Simulation summary

Compound & Symmetry & Functional & Result \\
\hline
Cu$_{2}$Fe$_{3}$SbP$_{6}$O$_{24}$ & P1, No. 1 & r2SCAN+U & zz component of the Sb electric-field-gradient tensor in its principal axis system -3.33 ×10²¹ V/m²; Sb-site field-gradient asymmetry parameter 0.41; abs(C$_{Q}$) for Sb 43.7 MHz; highest Sb NQR frequency 12.7 MHz \\
C$_{4}$H$_{8}$Cl$_{4}$O$_{2}$Te & Cmcm, No. 63 & r2SCAN+rVV10 & zz component of the C electric-field-gradient tensor in its principal axis system 4.38 ×10²¹ V/m²; C-site field-gradient asymmetry parameter 0.24; zz component of the O electric-field-gradient tensor in its principal axis system -17.9 ×10²¹ V/m²; O-site field-gradient asymmetry parameter 0.76; abs(C$_{Q}$) for O 11.1 MHz; highest O NQR frequency 3.05 MHz \\
ZnSrOSe & Cmc2$_{1}$, No. 36 & r2SCAN meta-GGA & zz component of the Se electric-field-gradient tensor in its principal axis system -11.6 ×10²¹ V/m²; Se-site field-gradient asymmetry parameter 0.70 \\
Ni & I4/mmm, No. 139 & r2SCAN meta-GGA & zz component of the Ni electric-field-gradient tensor in its principal axis system 2.30 ×10²¹ V/m²; Ni-site field-gradient asymmetry parameter 0.00; abs(C$_{Q}$) for Ni 9.01 MHz; highest Ni NQR frequency 4.51 MHz \\
Cr$_{2}$ZnF$_{12}$ & P$\bar{1}$, No. 2 & r2SCAN+U+rVV10 & zz component of the Zn electric-field-gradient tensor in its principal axis system -1.76 ×10²¹ V/m²; Zn-site field-gradient asymmetry parameter 0.63; abs(C$_{Q}$) for Zn 5.20 MHz; highest Zn NQR frequency 1.46 MHz; zz component of the Cr electric-field-gradient tensor in its principal axis system 10.4 ×10²¹ V/m²; Cr-site field-gradient asymmetry parameter 0.45 \\
InRuSc & Cmcm, No. 63 & r2SCAN meta-GGA & zz component of the Sc electric-field-gradient tensor in its principal axis system 1.60 ×10²¹ V/m²; Sc-site field-gradient asymmetry parameter 0.32; abs(C$_{Q}$) for Sc 8.53 MHz; highest Sc NQR frequency 1.81 MHz; zz component of the Ru electric-field-gradient tensor in its principal axis system 2.39 ×10²¹ V/m²; Ru-site field-gradient asymmetry parameter 0.22 \\
InAg$_{2}$Y & P6$_{3}$/mmc, No. 194 & r2SCAN meta-GGA & zz component of the Y electric-field-gradient tensor in its principal axis system -1.46 ×10²¹ V/m²; Y-site field-gradient asymmetry parameter 0.00; zz component of the Ag electric-field-gradient tensor in its principal axis system -1.33 ×10²¹ V/m²; Ag-site field-gradient asymmetry parameter 0.00; zz component of the In electric-field-gradient tensor in its principal axis system 14.8 ×10²¹ V/m²; In-site field-gradient asymmetry parameter 0.00 \\
SnV2WO8 & Cmmm & r2SCAN+U & zz component of the W electric-field-gradient tensor in its principal axis system -21.5 ×10²¹ V/m²; W-site field-gradient asymmetry parameter 0.57 \\